Simulation summary

1. cubic Lu2Ge2O7: r²SCAN high-frequency relative permittivity 4.10, ε_ion 14.2, RI 2.02, birefringence 0.000, electronic zero-frequency reflectivity R(0) 0.115, clamped-ion polarisability 14.3 Å³ per formula unit
2. Cs3Fe2F9 (P63/mmc): r²SCAN+U and HSE06 high-frequency relative permittivity 2.28, ε_ion 4.52, RI 1.51, birefringence 0.010, electronic zero-frequency reflectivity R(0) 0.041, clamped-ion polarisability 18.4 Å³ per formula unit
3. Ba2 Br1 P7 (No. 11): HSE high-frequency relative permittivity 6.02, RI 2.45, birefringence 0.065, electronic zero-frequency reflectivity R(0) 0.177, clamped-ion polarisability 38.3 Å³ per formula unit
4. Br4 Tl1 U1 (No. 15): r²SCAN+U shifted to the HSE06 gap high-frequency relative permittivity 22.1, n at 589 nm 2.11, long-wavelength birefringence 5.457, birefringence Δn at 589 nm 0.274, E_onset (direct absorption, α = 1/μm) 0.21 eV, theoretical E_onset − Eg 0.01 eV
5. I2 Sn1 (No. 12): HSE high-frequency relative permittivity 7.13, RI 2.67, birefringence 0.273, electronic zero-frequency reflectivity R(0) 0.207, clamped-ion polarisability 18.4 Å³ per formula unit
6. As4 Ba3 Ca3 P2 (No. 189): HSE high-frequency relative permittivity 7.08, RI 2.66, birefringence 0.478, electronic zero-frequency reflectivity R(0) 0.206, clamped-ion polarisability 58.0 Å³ per formula unit
7. O4 Ti2 V1 (No. 43): r²SCAN+U and HSE06 high-frequency relative permittivity 6.26, ε_ion 9.90, RI 2.50, birefringence 0.103, electronic zero-frequency reflectivity R(0) 0.184, clamped-ion polarisability 11.3 Å³ per formula unit
8. Ba3 O8 Si2 Sr1 (No. 164): HSE high-frequency relative permittivity 3.13, RI 1.77, birefringence 0.047, electronic zero-frequency reflectivity R(0) 0.077, clamped-ion polarisability 22.3 Å³ per formula unit
9. Be1 Hg1 O2 (No. 122): HSE high-frequency relative permittivity 5.19, RI 2.28, birefringence 0.083, electronic zero-frequency reflectivity R(0) 0.152, clamped-ion polarisability 6.01 Å³ per formula unit
10. C1 La2 N2 O2 (No. 194): r²SCAN high-frequency relative permittivity 3.95, ε_ion 9.19, RI 1.99, birefringence 0.287, electronic zero-frequency reflectivity R(0) 0.109, clamped-ion polarisability 13.8 Å³ per formula unit
11. Ag1 Se3 Sr1 Y1 (No. 63): HSE high-frequency relative permittivity 6.39, RI 2.53, birefringence 0.111, electronic zero-frequency reflectivity R(0) 0.187, clamped-ion polarisability 23.3 Å³ per formula unit
12. Ba2P2S6 (P21/c): HSE high-frequency relative permittivity 4.48, RI 2.12, birefringence 0.086, electronic zero-frequency reflectivity R(0) 0.129, clamped-ion polarisability 32.7 Å³ per formula unit
13. Br1 F4 K1 (No. 140): r²SCAN high-frequency relative permittivity 2.26, ε_ion 3.29, RI 1.50, birefringence 0.093, electronic zero-frequency reflectivity R(0) 0.040, clamped-ion polarisability 7.44 Å³ per formula unit
14. Li2B4O7 (I41cd): GGA-PBEsol high-frequency relative permittivity 2.62
15. Ca1 F6 Nb1 (No. 12): HSE high-frequency relative permittivity 1.92, RI 1.38, birefringence 0.009, electronic zero-frequency reflectivity R(0) 0.026, clamped-ion polarisability 8.45 Å³ per formula unit
16. Cu2 O5 P1 (No. 58): HSE high-frequency relative permittivity 5.85, RI 2.42, birefringence 0.707, electronic zero-frequency reflectivity R(0) 0.172, clamped-ion polarisability 14.2 Å³ per formula unit
17. O8 Si1 Sn6 (No. 216): r²SCAN (remark: has imaginary modes) high-frequency relative permittivity 5.02, RI 2.24, birefringence 0.000, electronic zero-frequency reflectivity R(0) 0.146, clamped-ion polarisability 38.0 Å³ per formula unit, highest polar LO phonon frequency 860 cm-1
18. Zn2NiTa2O8 (C2/c): HSE high-frequency relative permittivity 4.28, RI 2.07, birefringence 0.065, electronic zero-frequency reflectivity R(0) 0.121, clamped-ion polarisability 18.0 Å³ per formula unit
19. Ca2V(HPO4)2(PO4)·H2O (No. 15): r²SCAN+U and HSE06 high-frequency relative permittivity 2.75, ε_ion 5.84, RI 1.66, birefringence 0.040, electronic zero-frequency reflectivity R(0) 0.062, clamped-ion polarisability 21.4 Å³ per formula unit
20. Al1 O3 Pr1 (No. 167): HSE high-frequency relative permittivity 4.12, RI 2.03, birefringence 0.019, electronic zero-frequency reflectivity R(0) 0.116, clamped-ion polarisability 6.54 Å³ per formula unit
21. triclinic NiV2O6: HSE06, on the structure from r²SCAN+U high-frequency relative permittivity 5.03
22. As1 Ga1 S1 Zn1 (No. 160): HSE high-frequency relative permittivity 7.50, RI 2.74, birefringence 0.117, electronic zero-frequency reflectivity R(0) 0.216, clamped-ion polarisability 13.9 Å³ per formula unit
23. Al1 B6 O18 Sc1 Sr6 (No. 148): HSE high-frequency relative permittivity 2.97, RI 1.72, birefringence 0.018, electronic zero-frequency reflectivity R(0) 0.070, clamped-ion polarisability 35.6 Å³ per formula unit
24. Ir1 Se4 Ta1 (No. 8): r²SCAN and r²SCAN+rVV10 high-frequency relative permittivity 13.1, ε_ion 4.89, RI 3.62, birefringence 1.571, electronic zero-frequency reflectivity R(0) 0.322, clamped-ion polarisability 25.3 Å³ per formula unit